First-principles data

r2SCAN+rVV10 run on orthorhombic Sr₃As₄(010) on tetragonal BaTiO₃(110) finished: ideal work of separation = 1.15 J/m2, smallest cross-interface atomic separation = 2.27 Å, dipole potential step across the interface = 0.0661 eV
r2SCAN+U run on Mn2MoO6 in C2/c finished: site magnetic moment (max.) = 4.16 μ_B, μ_0M_s = 0.85 T, E(lowest non-FM order) − E(FM) = 5 meV per magnetic atom
DFT-HSE06 run on AsP₅ in Cm, monoclinic finished: computed minimum direct energy gap = 0.77 eV, bandgap calculated with spin–orbit coupling (SOC) = 0.77 eV
DFT-r2SCAN run on intermetallic CoIr₂ in Immm, orthorhombic finished: mean imaginary dielectric constant ε₂ due to interband transitions at wavelengths of 800 to 2500 nm = 68
r2SCAN+rVV10 run on P63/mmc C(0001) on R-3m Sb(0001) finished: ideal work of separation = 0.291 J/m2, smallest cross-interface atomic separation = 3.78 Å, Φ(C) − Φ(Sb) = 0.186 eV
a thermal average over PBEsol's bands (fitted to HSE06's) run on AlCNSi in P3m1, trigonal, carriers: electrons finished: electron conductivity effective mass (HSE06) = 0.428 m_e
DFT-r2SCAN run on intermetallic Y₄Pt₂Ag in R3̄m, rhombohedral finished: D(EF) with spin-orbit interaction = 0.63 per eV per atom
DFT-r2SCAN run on GaV₃O₉ (gallium vanadium oxide) in C2/c, monoclinic finished: computed minimum direct energy gap = 2.85 eV
DD-RSH-CAM run on h-boron nitride, substitutional silicon impurity at the nitrogen site finished: trap level Et − Ev (+/3+) = 0.84 eV, trap depth Ec − Et (+/3+) = 5.89 eV, trap level Et − Ev (0/+) = 3.20 eV, trap depth Ec − Et (0/+) = 3.54 eV, trap level Et − Ev (−/0) = 3.66 eV, trap depth Ec − Et (−/0) = 3.08 eV [experimental value: BN (h-BN, P63/mmc): defect level below the conduction band 1.2 eV (film, for Si, donor, approximate, measured above 700 K, temperature-dependent resistivity); BN (hexagonal, P63/mmc): defect level below the conduction band 1.2 eV (film, for Si, donor, measured above 700 K, temperature-dependent resistivity)]
r2SCAN with spin–orbit coupling run on AgCsS₂SeZr in P2₁/m, monoclinic finished: spin-orbit-induced spin splitting in the valence band = 0.00 meV, spin-splitting parameter α of the valence band = 0.00 eV Å, spin splitting of the conduction band = 0.00 meV, spin-splitting parameter α of the conduction band = 0.00 eV Å
DFT-r2SCAN run on Cl₂MnO₂Sr₂ in I4/mmm, tetragonal finished: minimum optical phonon frequency ω_min at the Γ point (imaginary modes negative) = 88.32 cm⁻¹
r2SCAN with HSE06 band edges run on BBrO₃Pb₂ in P321, trigonal, substitutional beryllium impurity at the boron site, growth conditions giving the lowest defect formation energy (remark: further charges may be stable) finished: formation energy with the Fermi level at midgap = 0.35 eV